DFT results

Task: estimate the r²SCAN+rVV10 result for YSeI [Pmmn, orthorhombic].
Answer: hole mass (along b) 0.76 m_e, hole mass (along c) 0.93 m_e and hole mass (along a) 1.0 m_e

Q: What does r²SCAN give for Ag2Cu2NpS4 [C2/m, monoclinic]?
A: The hole mass (along b) is 0.31 m_e, the hole mass (along c) is 1.8 m_e and the hole mass (normal to the bc plane) is 3.7 m_e.

Task: estimate the r²SCAN+U result for Fe3F8·2H2O [P-1, triclinic].
Answer: hole mass (at 30° from the normal to the ab plane) 14 m_e

Task: estimate the r²SCAN+rVV10 result for CdCN3H6Br3 [C2/c].
Answer: hole mass (at 14° from the normal to the bc plane) 0.82 m_e, hole mass (at 14° from c) 8.7 m_e and hole mass (along b) 28 m_e

Task: estimate the r²SCAN result for Ag2PdPt3S8 [P2/m, monoclinic].
Answer: hole mass (at 16° from c) 0.43 m_e, hole mass (at 16° from the normal to the bc plane) 1.7 m_e and hole mass (along b) 1.9 m_e

Q: What does r²SCAN+rVV10 give for Tl4PuSe4 [C2/m, monoclinic]?
A: The hole mass (at 6° from a) is 0.70 m_e, the hole mass (along b) is 0.72 m_e and the hole mass (at 6° from the normal to the ab plane) is 2.3 m_e.

Task: estimate the r²SCAN+U result for NaBa3MoO6 [C2/c, monoclinic].
Answer: hole mass (at 13° from a) 7.1 m_e, hole mass (at 13° from the normal to the ab plane) 9.1 m_e and hole mass (along b) 12 m_e

Q: What does r²SCAN give for Na2SrZnAs2 [Pmc21, orthorhombic]?
A: The hole mass (along a) is 0.20 m_e, the hole mass (along c) is 1.2 m_e and the hole mass (along b) is 16 m_e.

Task: estimate the r²SCAN+rVV10 result for Hg3Sb2Br2 [P-1, triclinic].
Answer: hole mass (at 17° from b) 0.069 m_e, hole mass (at 20° from the normal to the bc plane) 0.35 m_e and hole mass (normal to the ab plane) 12 m_e

Q: What does r²SCAN+U give for MnIn2F6 [P-1, triclinic]?
A: The hole mass (at 39° from a) is 1.1 m_e, the hole mass (at 43° from the normal to the bc plane) is 5.2 m_e and the hole mass (at 36° from b) is 30 m_e.

Task: estimate the r²SCAN+rVV10 result for NaSr2Cd2Sb3 [Pnma].
Answer: hole mass (along b) 0.15 m_e, hole mass (along a) 0.84 m_e and hole mass (along c) 1.4 m_e

Q: What does r²SCAN give for La2AgInS5 [Cmc21]?
A: The hole mass (along b) is 0.65 m_e, the hole mass (along a) is 1.9 m_e and the hole mass (along c) is 2.0 m_e.

Q: What does r²SCAN+rVV10 give for Ga2Te3 [P21/c, monoclinic]?
A: The hole mass (at 5° from a) is 0.28 m_e, the hole mass (along b) is 2.0 m_e and the hole mass (at 5° from the normal to the ab plane) is 4.1 m_e.
As measured, Ga2Te3 (α, cubic, F-43m) has a hole mass of 0.23 m_e.

Q: What does r²SCAN+rVV10 give for LaHBrF [R-3m]?
A: The hole mass (in the ab plane) is 2.9 m_e and the hole mass (along c) is 1.3 m_e.

Task: estimate the r²SCAN result for CaV2O6 [C222, orthorhombic].
Answer: hole mass (along a) 1.7 m_e, hole mass (along c) 19 m_e and hole mass (along b) 21 m_e

Task: estimate the r²SCAN result for Ag5GeO4 [P21/c, monoclinic].
Answer: hole mass (at 5° from c) 2.0 m_e, hole mass (along b) 2.0 m_e and hole mass (at 5° from the normal to the bc plane) 4.4 m_e

Task: estimate the r²SCAN+rVV10 result for SrCa8Sb6 [R-3, rhombohedral].
Answer: hole mass (in the ab plane) 1.4 m_e and hole mass (along c) 0.22 m_e

Task: estimate the r²SCAN result for K2TlGa3F12 [R-3m, rhombohedral].
Answer: hole mass (in the ab plane) 5.3 m_e and hole mass (along c) 19 m_e

Task: estimate the r²SCAN result for Hg2Zn2O2(SO4)2·H2O [Pbcm, orthorhombic].
Answer: hole mass (along a) 4.9 m_e, hole mass (along c) 6.6 m_e and hole mass (along b) 10 m_e

Task: estimate the r²SCAN+rVV10 result for K2Bi2US6 [C2/m, monoclinic].
Answer: hole mass (along a) 6.5 m_e and hole mass (normal to the ab plane) 38 m_e

Task: estimate the r²SCAN+rVV10 result for PbSbF7 [P-1].
Answer: hole mass (at 24° from the normal to the bc plane) 3.3 m_e, hole mass (at 3° from [1−1−1]) 4.2 m_e and hole mass (at 2° from [01−1]) 22 m_e

Task: estimate the r²SCAN+U result for CrW3(PO4)6 [P1, triclinic].
Answer: hole mass (at 25° from the normal to the ac plane) 10 m_e, hole mass (at 13° from a) 24 m_e and hole mass (at 15° from the normal to the ab plane) 33 m_e

Task: estimate the r²SCAN+rVV10 result for AlBr2Cl [Amm2, orthorhombic].
Answer: hole mass (along b) 1.6 m_e, hole mass (along c) 2.6 m_e and hole mass (along a) 2.6 m_e

Task: estimate the r²SCAN+rVV10 result for AgPdCl3 [C2/m, monoclinic].
Answer: hole mass (along c) 1.0 m_e, hole mass (along b) 3.3 m_e and hole mass (normal to the bc plane) 36 m_e

Q: What does r²SCAN+U give for RbFe(HPO3)2 [P63mc, hexagonal]?
A: The hole mass (in the ab plane) is 1.4 m_e.

Q: What does r²SCAN+rVV10 give for K2YGaBr6 [R3, rhombohedral]?
A: The hole mass (in the ab plane) is 1.1 m_e and the hole mass (along c) is 2.2 m_e.

Q: What does r²SCAN+rVV10 give for Ba4HfS6 [R-3c, rhombohedral]?
A: The hole mass (in the ab plane) is 2.5 m_e and the hole mass (along c) is 2.8 m_e.

Task: estimate the r²SCAN result for AgBSe2 [C2/c, monoclinic].
Answer: hole mass (at 10° from c) 0.84 m_e, hole mass (along b) 1.1 m_e and hole mass (at 10° from the normal to the bc plane) 2.2 m_e

Q: What does r²SCAN give for PbUO2(SeO3)2 [Pmc21, orthorhombic]?
A: The hole mass (along a) is 3.2 m_e, the hole mass (along c) is 3.4 m_e and the hole mass (along b) is 31 m_e.

Task: estimate the r²SCAN+rVV10 result for C26H10F2N4S2 [P-1, triclinic].
Answer: hole mass (at 22° from [01−1]) 1.5 m_e and hole mass (at 13° from [011]) 4.3 m_e

Task: estimate the r²SCAN result for NaAlSe2 [I4/mcm].
Answer: hole mass (in the ab plane) 0.69 m_e and hole mass (along c) 2.2 m_e

Q: What does r²SCAN give for Ba7Cu3H17 [P31c]?
A: The hole mass (in the ab plane) is 6.2 m_e and the hole mass (along c) is 0.69 m_e.